Calculated properties

| compound | symmetry | system | method | result |
|---|---|---|---|---|
| In₇Pd₄Ca₃ | C2/m, no. 12 | - | r2SCAN | electronic density of states at the Fermi level N(E_F) 0.36 per eV per atom |
| InAuZr₆ | Pm3̄, no. 200 | (201) slab | r2SCAN | γ_surf 1.89 J/m² |
| CuPdHf | I4mm, no. 107 | - | PBEsol | K_0 168 GPa |
| Zr2Ni2GaSb | I-42d | holes | HSE06 + SOC | thermopower S with 1e+18 carriers/cm³ at 300 K 653 uV/K; thermopower S with 1e+19 carriers/cm³ at 300 K 455 uV/K; thermopower S with 1e+20 carriers/cm³ at 300 K 259 uV/K; thermopower S with 1e+21 carriers/cm³ at 300 K 92 uV/K |